{"formula": "CaPt2Au4", "sg": "I4/mmm", "xc": "DFT (r2SCAN)", "formation energy [eV per atom]": -0.41}
{"formula": "Sc2O2S", "sg": "P-3m1", "xc": "DFT (r2SCAN)", "m* of holes parallel to the (001) plane [m₀]": 0.58, "m*_h,∥c [m₀]": 7.4}
{"formula": "Mg2Al2S5", "sg": "P-3m1", "case": "Ni_Mg center", "xc": "r²SCAN+rVV10 with HSE06 band edges", "number of unpaired electrons in the +2 charge state": 0.00, "number of unpaired electrons in the +1 charge state": 1, "number of unpaired electrons in the 0 charge state": 2, "number of unpaired electrons in the -1 charge state": 1}
{"formula": "TaAu3", "sg": "P4/mmm", "xc": "DFT (r2SCAN)", "400–700 nm absorption cross section per volume of a sphere in water in the small-particle limit [μm²/μm³]": 19, "700–1350 nm absorption cross section per volume of a sphere in water in the small-particle limit [μm²/μm³]": 4.4}
{"formula": "V2Zn3", "sg": "I4/mmm", "xc": "DFT (r2SCAN)", "unscreened Drude ħω_p [eV]": 3.66, "lowest plasmon energy ħω_pl [eV]": 15.44, "solar absorptance at zero transmittance [%]": 45, "visible light transmission (VLT) through a 10 nm film [%]": 15, "mean ε2 over 800–2500 nm (interband only, no Drude term)": 23}
{"formula": "Mn2FeAl8", "sg": "Cmcm", "xc": "DFT (r2SCAN)", "site magnetic moment (max.) [μ_B]": 2.27, "saturation magnetic polarisation J_s [T]": 0.17, "absolute DOS spin polarization at E_F [%]": 46}
{"formula": "non-crystalline Hf16.67Si16.67O66.67 (at.%)", "case": "Ca_Hf center", "xc": "hybrid DFT (HSE06)", "remark": "this method missed its lab check; a learned potential made the glass", "σ of the vertical level E − E_V over sites, q = -1 → -2 [eV]": 0.42}
{"formula": "NaGeCl3", "sg": "R3c", "case": "under biaxial strain of +0.75% in the (0001) plane", "xc": "DFT-PBEsol", "lowest zone-center optical phonon frequency (negative if imaginary) [cm-1]": 45.48, "one-third of the trace of the high-frequency dielectric tensor": 3.370, "directionally averaged long-wavelength refractive index": 1.836, "refractive index difference n_e − n_o": -0.011}